* black P (space group Cmce): HSE06 + SOC minimum electron effective mass m*e,min over all directions 0.14 mₑ, maximum electron effective mass m*e,max over all directions 1.2 mₑ, electron density-of-states effective mass 0.29 mₑ, effective density of states in the conduction band at 300 K 3.9e+18 cm^-3, effective mass (holes) 0.25 mₑ, minimum hole effective mass over all directions 0.12 mₑ; vs lab value: electron mass 0.33 m_e (black phosphorus, single crystal, cyclotron mass, field perpendicular to ac plane, 10.4 meV, cyclotron resonance), hole mass 0.146 m_e (black phosphorus, single crystal, cyclotron mass, field perpendicular to bc plane, 1.3-3.2 meV, cyclotron resonance)